Calculated properties

At the r2SCAN with HSE06 band edges level, a native O interstitial in K2Ge(IO3)6 (R-3) (in equilibrium with the phases into which the crystal would decompose) shows an energy of defect formation with the Fermi level at the gap centre of 1.93 eV.
According to r2SCAN, Ta2AuAl (Pmmm) has a Ta-site Vzz of 13.9 ×10²¹ V/m², a Ta NQCC (absolute value) of 1062 MHz, a highest-frequency Ta NQR line of 228 MHz, an Al-site Vzz of -2.53 ×10²¹ V/m² and a ηQ(Al) of 0.21.
At the r2SCAN+rVV10 level, FrNbTe3 (P6_3mc) shows a Fr-site Vzz of 4.63 ×10²¹ V/m², a ηQ(Fr) of 0.00, a Nb-site Vzz of -4.58 ×10²¹ V/m², a ηQ(Nb) of 0.00, a Nb NQCC (absolute value) of 35.4 MHz and a highest-frequency Nb NQR line of 5.90 MHz.
According to r2SCAN+rVV10, tantalum nitride (10-11) (P-62m) deposited on C49 zirconium disilicide (010) has a work per unit area to separate the interface into two free surfaces of 3.66 J/m2, a smallest cross-interface atomic separation of 1.75 Å and a contact potential of -1.33 eV.